Calculated properties

Calculations on ZrCoRh2 (P4/mmm) (double counting: fixed, bands: r2scan, kelvin: 600) with r2SCAN+DMFT at 600 K with a fixed double counting yield a DMFT magnetic-ion character of the band-edge states (lesser of the two edge values, 0 if there is no gap or a broad band defines it) of 0.00 %.
With r2SCAN+DMFT at 600 K with a fixed double counting, we obtain for Fe3Pt (#225) a DMFT magnetic-ion character of the band-edge states (lesser of the two edge values, 0 if there is no gap or a broad band defines it) of 0.00 % and a DMFT lasting moment m averaged over the Fe sites of 2.34 Bohr magnetons.
With PBEsol+DMFT at 600 K, we obtain for tetragonal tungsten bronze Ba3Nb5O15 a DMFT magnetic-ion character of the band-edge states (lesser of the two edge values, 0 if there is no gap or a broad band defines it) of 0.00 %.
Calculations on LuMn5Al7 (Imm2) with r2SCAN+DMFT at 600 K with a fixed double counting yield a DMFT magnetic-ion character of the band-edge states (lesser of the two edge values, 0 if there is no gap or a broad band defines it) of 0.00 % and a DMFT lasting moment m averaged over the Mn sites of 1.39 Bohr magnetons.
With r2SCAN+DMFT at 600 K with a fixed double counting, we obtain for Ru2FeAl (#225) (double counting: fixed, kelvin: 600) a DMFT magnetic-ion character of the band-edge states (lesser of the two edge values, 0 if there is no gap or a broad band defines it) of 0.00 %.
With r2SCAN+DMFT at 600 K with a fixed double counting, we obtain for Mo3Mn2C (#139) a DMFT magnetic-ion character of the band-edge states (lesser of the two edge values, 0 if there is no gap or a broad band defines it) of 0.00 %.
Calculations on Co21Ge2B6 (Fm-3m) with PBEsol+DMFT at 600 K with a fixed double counting yield a DMFT magnetic-ion character of the band-edge states (lesser of the two edge values, 0 if there is no gap or a broad band defines it) of 0.00 % and a DMFT lasting moment m averaged over the Co sites of 0.40 Bohr magnetons.
With r2SCAN+DMFT at 600 K with a fixed double counting, we obtain for TiFeSb (F-43m) (double counting: fixed, kelvin: 600) a DMFT magnetic-ion character of the band-edge states (lesser of the two edge values, 0 if there is no gap or a broad band defines it) of 0.00 %.
With r2SCAN+DMFT at 600 K with a fixed double counting, we obtain for FePd2Al3 (#164) (double counting: fixed, bands: r2scan, kelvin: 600) a DMFT magnetic-ion character of the band-edge states (lesser of the two edge values, 0 if there is no gap or a broad band defines it) of 0.00 %.
With PBEsol+DMFT at 600 K with a fixed double counting, we obtain for LiNi2Ir (#65) a DMFT magnetic-ion character of the band-edge states (lesser of the two edge values, 0 if there is no gap or a broad band defines it) of 0.00 %.
Calculations on Ti5Mn3Co2 (#166) (double counting: fixed, bands: pbesol, kelvin: 600) with PBEsol+DMFT at 600 K with a fixed double counting yield a DMFT magnetic-ion character of the band-edge states (lesser of the two edge values, 0 if there is no gap or a broad band defines it) of 0.00 %.
With r2SCAN+DMFT at 600 K with a fixed double counting, we obtain for MnCo2B4 (#71) (double counting: fixed, kelvin: 600) a DMFT magnetic-ion character of the band-edge states (lesser of the two edge values, 0 if there is no gap or a broad band defines it) of 0.00 %.
Calculations on TiMnFeAl (#216) (double counting: fixed, bands: pbesol, kelvin: 600) with PBEsol+DMFT at 600 K with a fixed double counting yield a DMFT magnetic-ion character of the band-edge states (lesser of the two edge values, 0 if there is no gap or a broad band defines it) of 0.00 %.
With r2SCAN+DMFT at 600 K with J = 0 eV and a fixed double counting, we obtain for VMo3S8 (#187) (j: 0.0, double counting: fixed, bands: r2scan, kelvin: 600) a DMFT magnetic-ion character of the band-edge states (lesser of the two edge values, 0 if there is no gap or a broad band defines it) of 0.00 %.
With r2SCAN+DMFT at 600 K with a fixed double counting, we obtain for BaCoPd4 (#187) (double counting: fixed, bands: r2scan, kelvin: 600) a DMFT magnetic-ion character of the band-edge states (lesser of the two edge values, 0 if there is no gap or a broad band defines it) of 0.00 %.
Calculations on Cr3TeSe2 (#63) with PBEsol+DMFT at 600 K with a fixed double counting yield a DMFT magnetic-ion character of the band-edge states (lesser of the two edge values, 0 if there is no gap or a broad band defines it) of 0.00 % and a DMFT lasting moment m averaged over the Cr sites of 4.02 Bohr magnetons.
With r2SCAN+DMFT at 600 K, we obtain for RuRe2O6 (#14) (double counting: following, bands: r2scan, kelvin: 600) a DMFT magnetic-ion character of the band-edge states (lesser of the two edge values, 0 if there is no gap or a broad band defines it) of 0.00 %.
With r2SCAN+DMFT at 600 K with a fixed double counting, we obtain for L12 TiNi3 (double counting: fixed, bands: r2scan, kelvin: 600) a DMFT magnetic-ion character of the band-edge states (lesser of the two edge values, 0 if there is no gap or a broad band defines it) of 0.00 %.
Calculations on Co3H (#194) (double counting: fixed, kelvin: 600) with PBEsol+DMFT at 600 K with a fixed double counting yield a DMFT magnetic-ion character of the band-edge states (lesser of the two edge values, 0 if there is no gap or a broad band defines it) of 0.00 %.
With PBEsol+DMFT at 600 K with a fixed double counting, we obtain for Co3In7 (#229) (double counting: fixed, bands: pbesol, kelvin: 600) a DMFT magnetic-ion character of the band-edge states (lesser of the two edge values, 0 if there is no gap or a broad band defines it) of 0.00 %.
Calculations on Li7V5S12 (#2) (double counting: fixed, bands: pbesol, kelvin: 600) with PBEsol+DMFT at 600 K with a fixed double counting yield a DMFT magnetic-ion character of the band-edge states (lesser of the two edge values, 0 if there is no gap or a broad band defines it) of 0.00 %.
Calculations on hexagonal chromium disilicide with PBEsol+DMFT at 600 K with a fixed double counting yield a DMFT magnetic-ion character of the band-edge states (lesser of the two edge values, 0 if there is no gap or a broad band defines it) of 0.00 %.
With r2SCAN+DMFT at 600 K with a fixed double counting, we obtain for ZrNbMn3Zn (#164) (double counting: fixed, bands: r2scan, kelvin: 600) a DMFT magnetic-ion character of the band-edge states (lesser of the two edge values, 0 if there is no gap or a broad band defines it) of 0.00 %.
Calculations on BeAlMoO4 (#62) (double counting: following, bands: r2scan, kelvin: 600) with r2SCAN+DMFT at 600 K yield a DMFT magnetic-ion character of the band-edge states (lesser of the two edge values, 0 if there is no gap or a broad band defines it) of 85 %.
With PBEsol+DMFT at 600 K with a fixed double counting, we obtain for Mn4Fe2Ga3 (#12) (double counting: fixed, bands: pbesol, kelvin: 600) a DMFT magnetic-ion character of the band-edge states (lesser of the two edge values, 0 if there is no gap or a broad band defines it) of 0.00 % and a DMFT lasting moment m averaged over the Mn sites of 2.94 Bohr magnetons.
Calculations on TbFe2SiC (Cmcm) (double counting: fixed, kelvin: 600) with PBEsol+DMFT at 600 K with a fixed double counting (remark: 4f levels left out) yield a DMFT magnetic-ion character of the band-edge states (lesser of the two edge values, 0 if there is no gap or a broad band defines it) of 0.00 %.
With PBEsol+DMFT at 600 K with a fixed double counting, we obtain for Co3Si (P63/mmc) (double counting: fixed, bands: pbesol, kelvin: 600) a DMFT magnetic-ion character of the band-edge states (lesser of the two edge values, 0 if there is no gap or a broad band defines it) of 0.00 %.
With r2SCAN+DMFT at 600 K, we obtain for V2Si4O11 (#2) a DMFT magnetic-ion character of the band-edge states (lesser of the two edge values, 0 if there is no gap or a broad band defines it) of 88 %.
Calculations on Co2Pd4P (#123) (double counting: fixed, bands: pbesol, kelvin: 600) with PBEsol+DMFT at 600 K with a fixed double counting yield a DMFT magnetic-ion character of the band-edge states (lesser of the two edge values, 0 if there is no gap or a broad band defines it) of 0.00 %.
Calculations on Zr2Cr4Si5 (#72) (double counting: fixed, kelvin: 600) with PBEsol+DMFT at 600 K with a fixed double counting yield a DMFT magnetic-ion character of the band-edge states (lesser of the two edge values, 0 if there is no gap or a broad band defines it) of 0.00 %.
Calculations on Mn2FeS3 (I-4m2) (double counting: following, bands: pbesol, kelvin: 600) with PBEsol+DMFT at 600 K yield a DMFT magnetic-ion character of the band-edge states (lesser of the two edge values, 0 if there is no gap or a broad band defines it) of 73 %.
Calculations on HfVO4 (#13) (double counting: following, bands: r2scan, kelvin: 600) with r2SCAN+DMFT at 600 K yield a DMFT magnetic-ion character of the band-edge states (lesser of the two edge values, 0 if there is no gap or a broad band defines it) of 82 %.